crystal & theory & remark & harmonic heat capacity (500 K) [J/(g K)] & harmonic heat capacity (600 K) [J/(g K)] \\
\hline
amorphous Si66Al34 oxynitride with 65% N & r2SCAN+rVV10 & a learned potential made the glass & 0.974 & 1.04 \\
Mo-Si metallic glass (20 at.% Si, balance Mo) & r2SCAN & a learned potential made the glass & 0.293 & 0.296 \\